| crystal | symmetry | case | theory | power conversion efficiency under 405 nm laser illumination [%] | Voc under 405 nm laser irradiation [V] | short-circuit current per unit incident power under 405 nm laser illumination [mA/W] | fill factor under 405 nm laser illumination [%] |
|---|---|---|---|---|---|---|---|
| Ba2TeSe | R-3m | light: 405, lifetime: 1, gap: HSE06, bands: semilocal | a photovoltaic cell's simulation (drift-diffusion, with HSE06's gap and AMSET on r2SCAN's bands) | 48.9 | 1.72 | 325 | 87 |